First-principles data

| Formula | Symmetry | Method | Result |
|---|---|---|---|
| Ag(NO3)2 | C2/c | r2SCAN+rVV10 | 4d-projected electron count per Ag site in the occupied bands 9.5; silver 4d band centre (filled states only, valence band top at zero) -2.86 eV; 2p-projected electron count per N site in the occupied bands 1.8; nitrogen 2p band centre (filled states only, valence band top at zero) -8.51 eV; 2p-projected electron count per O site in the occupied bands 4.4; oxygen 2p band centre (filled states only, valence band top at zero) -4.02 eV |
| cubic Sc2PdGe | Fm-3m | r²SCAN | 4p-projected electron count per Ge site in the occupied bands 3.4; occupied Ge 4p band center relative to the Fermi level -3.11 eV |
| trigonal Rb3SrPb2F9 | P-3m1 | r²SCAN | 2p-projected electron count per F site in the occupied bands 5.7; fluorine 2p band centre (filled states only, valence band top at zero) -3.25 eV |
| rhombohedral Ca4ZnIn2 | R-3m | r²SCAN | 3d-projected electron count per Zn site in the occupied bands 10; occupied Zn 3d band center relative to the Fermi level -7.09 eV; 5s-projected electron count per In site in the occupied bands 1.6; occupied In 5s band center relative to the Fermi level -5.20 eV; 5p-projected electron count per In site in the occupied bands 3.6; occupied In 5p band center relative to the Fermi level -0.96 eV |
| ScHf2NbN4 | P2/m | r²SCAN | 3d-projected electron count per Sc site in the occupied bands 1.6; occupied Sc 3d band center relative to the Fermi level -4.30 eV; 5d-projected electron count per Hf site in the occupied bands 2.3; occupied Hf 5d band center relative to the Fermi level -5.07 eV; 4d-projected electron count per Nb site in the occupied bands 3.6; occupied Nb 4d band center relative to the Fermi level -3.68 eV |
| cubic Tl3ScF6 | Fm-3m | r²SCAN | 2p-projected electron count per F site in the occupied bands 5.6; fluorine 2p band centre (filled states only, valence band top at zero) -3.19 eV |
| CaMgZn11 | C2/m | r²SCAN | 3d-projected electron count per Zn site in the occupied bands 10; occupied Zn 3d band center relative to the Fermi level -7.67 eV |
| Ba3YRu2O9 | P63/mmc | r²SCAN | 2p-projected electron count per O site in the occupied bands 5.0; oxygen 2p band centre (filled states only, valence band top at zero) -3.38 eV |
| Ca2Au6Zn9 | P6/mmm | r²SCAN | 5d-projected electron count per Au site in the occupied bands 9.8; occupied Au 5d band center relative to the Fermi level -5.02 eV; 3d-projected electron count per Zn site in the occupied bands 10; occupied Zn 3d band center relative to the Fermi level -7.76 eV |
| cubic Y4Pd12In | Im-3m | r²SCAN | 4d-projected electron count per Y site in the occupied bands 1.8; occupied Y 4d band center relative to the Fermi level -3.05 eV; 4d-projected electron count per Pd site in the occupied bands 9.3; occupied Pd 4d band center relative to the Fermi level -3.16 eV; 5s-projected electron count per In site in the occupied bands 1.1; occupied In 5s band center relative to the Fermi level -6.64 eV |
| cubic LaYPtAg | F-43m | r²SCAN | 5d-projected electron count per Pt site in the occupied bands 9.0; occupied Pt 5d band center relative to the Fermi level -3.32 eV; 4d-projected electron count per Ag site in the occupied bands 9.7; occupied Ag 4d band center relative to the Fermi level -5.44 eV |
| monoclinic Pd2Te2Se | P2_1/m | r²SCAN | 4p-projected electron count per Se site in the occupied bands 4.4; occupied Se 4p band center relative to the Fermi level -3.53 eV |